Ba₂InAsSe₅ (Cmc2₁) was studied in r²SCAN+rVV10, where its electron density of states mass equals 1.5 m_e, its effective density of conduction states at 300 K equals 4.5e+19 per cm³, its distance to the next conduction band equals 0.00 eV, its hole mass equals 0.77 m_e, its hole density of states mass equals 2.5 m_e and its effective density of valence states at 300 K equals 9.9e+19 per cm³. Sr3GeO5 (P-43m) was studied in r2SCAN, where its electron density of states mass equals 0.41 m_e, its effective density of conduction states at 300 K equals 6.5e+18 per cm³, its distance to the next conduction band equals 2.00 eV, its hole mass equals 1.9 m_e, its hole density of states mass equals 16 m_e and its effective density of valence states at 300 K equals 1.7e+21 per cm³. YCr2S4 (Imma) was studied in r2SCAN, where its electron density of states mass equals 1.2 m_e, its effective density of conduction states at 300 K equals 3.4e+19 per cm³, its distance to the next conduction band of its spin equals 0.00 eV, its hole mass equals 0.77 m_e, its hole density of states mass equals 2.5 m_e and its effective density of valence states at 300 K equals 9.8e+19 per cm³. Within r2SCAN, EuGdCuO4 (I4mm) is found to have an electron density of states mass of 2.6 m_e, an effective density of conduction states at 300 K of 1e+20 per cm³, a distance to the next conduction band of its spin of 0.22 eV, a hole mass of 0.79 m_e, a hole density of states mass of 2.3 m_e and an effective density of valence states at 300 K of 8.9e+19 per cm³. SrNbF₆ (R-3m) was studied in r2SCAN, where its electron density of states mass equals 6.2 m_e, its effective density of conduction states at 300 K equals 3.8e+20 per cm³, its distance to the next conduction band of its spin equals 0.00 eV, its distance to the conduction bottom of the other spin equals 0.45 eV, its hole mass equals 32 m_e and its hole density of states mass equals 22 m_e. Within r2SCAN, BaPt(BO₃)₂ (R-3) is found to have an electron density of states mass of 4.7 m_e, an effective density of conduction states at 300 K of 2.6e+20 per cm³, a distance to the next conduction band of 0.53 eV, a hole mass of 2.5 m_e, a hole density of states mass of 6.9 m_e and an effective density of valence states at 300 K of 4.5e+20 per cm³. Within r2SCAN, K₃Na₂InO₄ (P2₁/c) is found to have an electron density of states mass of 0.41 m_e, an effective density of conduction states at 300 K of 6.6e+18 per cm³, a distance to the next conduction band of 1.58 eV, a hole mass of 17 m_e, a hole density of states mass of 11 m_e and an effective density of valence states at 300 K of 9.1e+20 per cm³. ZnFe₄F₁₂ (C2/m) was studied in r²SCAN+U, where its electron density of states mass equals 30 m_e, its effective density of conduction states at 300 K equals 4.2e+21 per cm³, its distance to the next conduction band of its spin equals 0.00 eV, its hole density of states mass equals 28 m_e, its effective density of valence states at 300 K equals 3.8e+21 per cm³ and its distance to the next valence band of its spin equals 0.00 eV. Tl₂HgPuCl₆ (R3) was studied in r²SCAN+rVV10, where its electron density of states mass equals 16 m_e, its effective density of conduction states at 300 K equals 1.6e+21 per cm³, its distance to the next conduction band of its spin equals 0.31 eV, its distance to the conduction bottom of the other spin equals 1.04 eV, its hole mass equals 3.0 m_e and its hole density of states mass equals 2.3 m_e. Within r²SCAN+rVV10, YSc2In3Se6 (C2/m) is found to have an electron density of states mass of 2.2 m_e, an effective density of conduction states at 300 K of 8.4e+19 per cm³, a distance to the next conduction band of 0.03 eV, a hole mass of 0.22 m_e, a hole density of states mass of 0.26 m_e and an effective density of valence states at 300 K of 3.3e+18 per cm³. C₁₀H₁₃ClO₂ (P2₁) was studied in r²SCAN+rVV10, where its electron density of states mass equals 9.8 m_e, its effective density of conduction states at 300 K equals 7.7e+20 per cm³, its distance to the next conduction band equals 0.00 eV, its hole mass equals 5.4 m_e, its hole density of states mass equals 5.9 m_e and its effective density of valence states at 300 K equals 3.6e+20 per cm³. MnAsO₄ (Cmmm) was studied in r²SCAN+U, where its electron density of states mass equals 21 m_e, its effective density of conduction states at 300 K equals 2.4e+21 per cm³, its distance to the next conduction band of its spin equals 0.01 eV, its hole mass equals 3.1 m_e, its hole density of states mass equals 9.3 m_e and its effective density of valence states at 300 K equals 7.1e+20 per cm³. Within r²SCAN+rVV10, Mg₂CdZnSe₄ (I-42m) is found to have an electron density of states mass of 0.17 m_e, an effective density of conduction states at 300 K of 1.8e+18 per cm³, a distance to the next conduction band of 1.27 eV, a hole mass of 0.97 m_e, a hole density of states mass of 2.5 m_e and an effective density of valence states at 300 K of 1e+20 per cm³. Within r2SCAN, ZrNbO₄ (Cmmm) is found to have an electron density of states mass of 1.1 m_e, an effective density of conduction states at 300 K of 3e+19 per cm³, a distance to the next conduction band of its spin of 0.13 eV, a hole mass of 1.5 m_e, a hole density of states mass of 3.6 m_e and an effective density of valence states at 300 K of 1.7e+20 per cm³. Ba₂SiSe₃S (P2₁/m) was studied in r²SCAN+rVV10, where its electron density of states mass equals 1.5 m_e, its effective density of conduction states at 300 K equals 4.6e+19 per cm³, its distance to the next conduction band equals 0.15 eV, its hole mass equals 0.64 m_e, its hole density of states mass equals 2.2 m_e and its effective density of valence states at 300 K equals 8.2e+19 per cm³. LaTaN₃ (C2/m) was studied in r2SCAN, where its electron density of states mass equals 1.0 m_e, its effective density of conduction states at 300 K equals 2.5e+19 per cm³, its distance to the next conduction band equals 0.65 eV, its hole mass equals 1.6 m_e, its hole density of states mass equals 2.8 m_e and its effective density of valence states at 300 K equals 1.2e+20 per cm³. Within r2SCAN, ZnP₄ (P2₁/c) is found to have an electron density of states mass of 0.70 m_e, an effective density of conduction states at 300 K of 1.5e+19 per cm³, a distance to the next conduction band of 0.54 eV, a hole mass of 0.24 m_e, a hole density of states mass of 0.28 m_e and an effective density of valence states at 300 K of 3.6e+18 per cm³. Within r2SCAN, Sr₂HgO₂Br₂ (C2/m) is found to have an electron density of states mass of 0.51 m_e, an effective density of conduction states at 300 K of 9e+18 per cm³, a distance to the next conduction band of 1.77 eV, a hole mass of 3.8 m_e, a hole density of states mass of 9.1 m_e and an effective density of valence states at 300 K of 6.9e+20 per cm³. Within r2SCAN, Gd(SO₃)F (P2₁/m) is found to have an electron density of states mass of 32 m_e, an effective density of conduction states at 300 K of 4.6e+21 per cm³, a distance to the next conduction band of its spin of 0.00 eV, a distance to the conduction bottom of the other spin of 1.23 eV, a hole mass of 3.0 m_e and a hole density of states mass of 5.8 m_e. Within r2SCAN, orthorhombic BaSi₂O₅ is found to have an electron density of states mass of 0.50 m_e, an effective density of conduction states at 300 K of 8.8e+18 per cm³, a distance to the next conduction band of 0.80 eV, a hole mass of 7.7 m_e, a hole density of states mass of 8.7 m_e and an effective density of valence states at 300 K of 6.4e+20 per cm³. Sr₃Se₂S (Immm) was studied in r²SCAN+rVV10, where its electron density of states mass equals 0.95 m_e, its effective density of conduction states at 300 K equals 2.3e+19 per cm³, its distance to the next conduction band equals 0.62 eV, its hole mass equals 0.84 m_e, its hole density of states mass equals 1.1 m_e and its effective density of valence states at 300 K equals 2.8e+19 per cm³. Within r2SCAN, Gd(TeO3)Br (Pnma) is found to have an electron density of states mass of 9.1 m_e, an effective density of conduction states at 300 K of 6.9e+20 per cm³, a distance to the next conduction band of its spin of 0.00 eV, a hole mass of 6.6 m_e, a hole density of states mass of 16 m_e and an effective density of valence states at 300 K of 1.6e+21 per cm³. In₂GaTiBr₆ (P-1) was studied in r²SCAN+U+rVV10, where its electron density of states mass equals 1.9 m_e, its effective density of conduction states at 300 K equals 6.8e+19 per cm³, its distance to the next conduction band of its spin equals 0.04 eV, its distance to the conduction bottom of the other spin equals 0.66 eV, its hole mass equals 1.6 m_e and its hole density of states mass equals 1.5 m_e. Within r²SCAN+rVV10, NaAg₃ZrTe₄ (P-43m) is found to have an electron density of states mass of 3.5 m_e, an effective density of conduction states at 300 K of 1.7e+20 per cm³, a distance to the next conduction band of 0.22 eV, a hole mass of 0.65 m_e, a hole density of states mass of 1.5 m_e and an effective density of valence states at 300 K of 4.8e+19 per cm³. CaZrWO₆ (P-31c) was studied in r2SCAN, where its electron density of states mass equals 3.5 m_e, its effective density of conduction states at 300 K equals 1.7e+20 per cm³, its distance to the next conduction band equals 0.02 eV, its hole mass equals 5.0 m_e, its hole density of states mass equals 11 m_e and its effective density of valence states at 300 K equals 9e+20 per cm³. C₆H₁₆I₂N₂Pt (C2/c) was studied in r²SCAN+rVV10, where its electron density of states mass equals 2.1 m_e, its effective density of conduction states at 300 K equals 7.8e+19 per cm³, its distance to the next conduction band equals 0.33 eV, its hole mass equals 6.8 m_e, its hole density of states mass equals 7.4 m_e and its effective density of valence states at 300 K equals 5.1e+20 per cm³. Within r²SCAN+rVV10, RbMgZnBr5 (C2/c) is found to have an electron density of states mass of 0.34 m_e, an effective density of conduction states at 300 K of 5e+18 per cm³, a distance to the next conduction band of 0.70 eV, a hole mass of 3.2 m_e, a hole density of states mass of 4.7 m_e and an effective density of valence states at 300 K of 2.6e+20 per cm³. Ba₄Bi₂S (C2/m) was studied in r²SCAN+rVV10, where its electron density of states mass equals 0.40 m_e, its effective density of conduction states at 300 K equals 6.3e+18 per cm³, its distance to the next conduction band equals 0.66 eV, its hole mass equals 0.43 m_e, its hole density of states mass equals 0.87 m_e and its effective density of valence states at 300 K equals 2e+19 per cm³. NbP2Se8 (P-4n2) was studied in r²SCAN+rVV10, where its electron density of states mass equals 3.6 m_e, its effective density of conduction states at 300 K equals 1.7e+20 per cm³, its distance to the next conduction band equals 0.02 eV, its hole mass equals 3.3 m_e, its hole density of states mass equals 5.3 m_e and its effective density of valence states at 300 K equals 3.1e+20 per cm³. SiH (P-3m1) was studied in r²SCAN+rVV10, where its electron density of states mass equals 2.0 m_e, its effective density of conduction states at 300 K equals 7.2e+19 per cm³, its distance to the next conduction band equals 1.20 eV, its hole mass equals 0.50 m_e, its hole density of states mass equals 1.8 m_e and its effective density of valence states at 300 K equals 6.1e+19 per cm³. Y₃In₂Ga₃O₁₂ garnet was studied in r2SCAN, where its electron density of states mass equals 0.34 m_e, its effective density of conduction states at 300 K equals 5e+18 per cm³, its distance to the next conduction band equals 1.42 eV, its hole mass equals 4.8 m_e, its hole density of states mass equals 7.4 m_e and its effective density of valence states at 300 K equals 5e+20 per cm³. Within r²SCAN+rVV10, RbNa₂In₃Br₆ (C2/m) is found to have an electron density of states mass of 1.1 m_e, an effective density of conduction states at 300 K of 2.9e+19 per cm³, a distance to the next conduction band of 0.15 eV, a hole mass of 3.1 m_e, a hole density of states mass of 4.1 m_e and an effective density of valence states at 300 K of 2.1e+20 per cm³.